Sc₃YO₆ (P2₁/m) | DFT (r2SCAN) | F_vib(50 K): 67 meV/atom | F_vib(100 K): 66 meV/atom | F_vib(200 K): 59 meV/atom | F_vib(298 K): 46 meV/atom | F_vib(600 K): -33 meV/atom | F_vib(1000 K): -193 meV/atom
CuFeV4O12 (C2) | r2SCAN+U | F_vib(50 K): 71 meV/atom | F_vib(100 K): 69 meV/atom | F_vib(200 K): 59 meV/atom | F_vib(298 K): 41 meV/atom | F_vib(600 K): -49 meV/atom | F_vib(1000 K): -221 meV/atom
ZnNdPO (R3̄m) | DFT (r2SCAN) | F_vib(50 K): 43 meV/atom | F_vib(100 K): 40 meV/atom | F_vib(200 K): 26 meV/atom | F_vib(298 K): 2 meV/atom | F_vib(600 K): -113 meV/atom | F_vib(1000 K): -322 meV/atom
Na5Sn2 (R-3m) | DFT (r2SCAN) | F_vib(50 K): 20 meV/atom | F_vib(100 K): 13 meV/atom | F_vib(200 K): -15 meV/atom | F_vib(298 K): -55 meV/atom | F_vib(600 K): -220 meV/atom | F_vib(1000 K): -500 meV/atom
Al₂Ba₃As₄ (Pnma) | r2SCAN+rVV10 | F_vib(50 K): 27 meV/atom | F_vib(100 K): 21 meV/atom | F_vib(200 K): -2 meV/atom | F_vib(298 K): -37 meV/atom | F_vib(600 K): -186 meV/atom | F_vib(1000 K): -443 meV/atom
BaAl4Sb2O12 (I4/m) | DFT (r2SCAN) | F_vib(50 K): 82 meV/atom | F_vib(100 K): 81 meV/atom | F_vib(200 K): 75 meV/atom | F_vib(298 K): 63 meV/atom | F_vib(600 K): -6 meV/atom | F_vib(1000 K): -151 meV/atom
CaSr₂As₂ (Ibam) | r2SCAN+rVV10 | F_vib(50 K): 23 meV/atom | F_vib(100 K): 17 meV/atom | F_vib(200 K): -8 meV/atom | F_vib(298 K): -44 meV/atom | F_vib(600 K): -200 meV/atom | F_vib(1000 K): -466 meV/atom
spinel cadmium chromite (Fd3̄m) | r2SCAN+U | F_vib(50 K): 72 meV/atom | F_vib(100 K): 70 meV/atom | F_vib(200 K): 63 meV/atom | F_vib(298 K): 49 meV/atom | F_vib(600 K): -28 meV/atom | F_vib(1000 K): -186 meV/atom
ordered Mg₀.₂₅Cd₀.₇₅O (Cmmm) | DFT (r2SCAN) | F_vib(50 K): 47 meV/atom | F_vib(100 K): 45 meV/atom | F_vib(200 K): 32 meV/atom | F_vib(298 K): 11 meV/atom | F_vib(600 K): -96 meV/atom | F_vib(1000 K): -295 meV/atom
MgCaSrAsP (Cmc2₁) | r2SCAN+rVV10 | F_vib(50 K): 33 meV/atom | F_vib(100 K): 30 meV/atom | F_vib(200 K): 13 meV/atom | F_vib(298 K): -16 meV/atom | F_vib(600 K): -144 meV/atom | F_vib(1000 K): -374 meV/atom
Na₅AlP₂O₈F₂ (P3̄) | DFT (r2SCAN) | F_vib(50 K): 76 meV/atom | F_vib(100 K): 75 meV/atom | F_vib(200 K): 65 meV/atom | F_vib(298 K): 49 meV/atom | F_vib(600 K): -35 meV/atom | F_vib(1000 K): -200 meV/atom
V2Co2GaSb (I-42d) | DFT (r2SCAN) | F_vib(50 K): 41 meV/atom | F_vib(100 K): 39 meV/atom | F_vib(200 K): 26 meV/atom | F_vib(298 K): 3 meV/atom | F_vib(600 K): -108 meV/atom | F_vib(1000 K): -314 meV/atom
Au₃K₃Rb₄O₂ (Immm) | DFT (r2SCAN) | F_vib(50 K): 15 meV/atom | F_vib(100 K): 3 meV/atom | F_vib(200 K): -34 meV/atom | F_vib(298 K): -83 meV/atom | F_vib(600 K): -277 meV/atom | F_vib(1000 K): -594 meV/atom
corundum-type Nb₂Co₄O₉ | r2SCAN+U | F_vib(50 K): 63 meV/atom | F_vib(100 K): 61 meV/atom | F_vib(200 K): 52 meV/atom | F_vib(298 K): 36 meV/atom | F_vib(600 K): -53 meV/atom | F_vib(1000 K): -226 meV/atom
orthorhombic CoMnSi (Pnma) | DFT (r2SCAN) | F_vib(50 K): 48 meV/atom | F_vib(100 K): 47 meV/atom | F_vib(200 K): 36 meV/atom | F_vib(298 K): 17 meV/atom | F_vib(600 K): -84 meV/atom | F_vib(1000 K): -275 meV/atom
TiCr₂S₄ (C2/m) | DFT (r2SCAN) | F_vib(50 K): 45 meV/atom | F_vib(100 K): 43 meV/atom | F_vib(200 K): 32 meV/atom | F_vib(298 K): 12 meV/atom | F_vib(600 K): -92 meV/atom | F_vib(1000 K): -288 meV/atom
UMnBa₃S₆ (R3̄c) | r2SCAN+rVV10 | F_vib(50 K): 29 meV/atom | F_vib(100 K): 25 meV/atom | F_vib(200 K): 4 meV/atom | F_vib(298 K): -27 meV/atom | F_vib(600 K): -167 meV/atom | F_vib(1000 K): -411 meV/atom
CaMgNi4 (F-43m) | DFT (r2SCAN) | F_vib(50 K): 35 meV/atom | F_vib(100 K): 32 meV/atom | F_vib(200 K): 17 meV/atom | F_vib(298 K): -9 meV/atom | F_vib(600 K): -131 meV/atom | F_vib(1000 K): -351 meV/atom
InAu₂Er (Fm3̄m) | DFT (r2SCAN) | F_vib(50 K): 12 meV/atom | F_vib(100 K): 2 meV/atom | F_vib(200 K): -34 meV/atom | F_vib(298 K): -81 meV/atom | F_vib(600 K): -273 meV/atom | F_vib(1000 K): -588 meV/atom
4H-ZnSe (P63mc) | DFT (r2SCAN) | F_vib(50 K): 28 meV/atom | F_vib(100 K): 23 meV/atom | F_vib(200 K): 2 meV/atom | F_vib(298 K): -31 meV/atom | F_vib(600 K): -174 meV/atom | F_vib(1000 K): -423 meV/atom
Bi₂MgBa₂ (Cmc2₁) | r2SCAN+rVV10 | F_vib(50 K): 16 meV/atom | F_vib(100 K): 7 meV/atom | F_vib(200 K): -26 meV/atom | F_vib(298 K): -70 meV/atom | F_vib(600 K): -251 meV/atom | F_vib(1000 K): -550 meV/atom
PrB₂O₄Cl (P1̄) | DFT (r2SCAN) | F_vib(50 K): 99 meV/atom | F_vib(100 K): 97 meV/atom | F_vib(200 K): 88 meV/atom | F_vib(298 K): 73 meV/atom | F_vib(600 K): -6 meV/atom | F_vib(1000 K): -159 meV/atom
Hf₂Ag₃F₁₄ (P1̄) | DFT (r2SCAN) | F_vib(50 K): 46 meV/atom | F_vib(100 K): 42 meV/atom | F_vib(200 K): 26 meV/atom | F_vib(298 K): 1 meV/atom | F_vib(600 K): -116 meV/atom | F_vib(1000 K): -329 meV/atom
In₅AgS₈ (P4̄2m) | r2SCAN+rVV10 | F_vib(50 K): 34 meV/atom | F_vib(100 K): 29 meV/atom | F_vib(200 K): 8 meV/atom | F_vib(298 K): -23 meV/atom | F_vib(600 K): -160 meV/atom | F_vib(1000 K): -400 meV/atom